First-principles data

ZnC2O4 (space group P21/c), O vacancy, site 4e at 0.36 0.71 0.64 / DD-RSH-CAM (remark: further charges may be stable) / (0/+2) charge transition level above the VBM: 3.80 eV / (0/+2) charge transition level below the CBM: 3.98 eV / (−1/0) charge transition level above the VBM: 5.94 eV / (−1/0) charge transition level below the CBM: 1.84 eV / (−2/−1) charge transition level above the VBM: 6.38 eV / (−2/−1) charge transition level below the CBM: 1.40 eV
BiZn2VO6 (space group P-1), Cr_Zn center, site 2i at 0.28 0.39 0.67 / r2SCAN with HSE06 band edges / (+3/+4) charge transition level above the VBM: 0.37 eV / (+3/+4) charge transition level below the CBM: 3.68 eV / (+2/+3) charge transition level above the VBM: 0.99 eV / (+2/+3) charge transition level below the CBM: 3.05 eV / (+1/+2) charge transition level above the VBM: 2.12 eV / (+1/+2) charge transition level below the CBM: 1.92 eV
ScAlCO (space group P63mc), Mg on Al's site / HSE (remark: further charges may be stable) / (−1/0) charge transition level above the VBM: 0.18 eV / (−1/0) charge transition level below the CBM: 1.99 eV
rutile TiO2, Vac_O-Vac_Ti pair / HSE (remark: sensitive to the host's soft mode; the host may rearrange around v_O–v_Ti(+1)) / (−2/+1) charge transition level above the VBM: 1.10 eV / (−2/+1) charge transition level below the CBM: 2.28 eV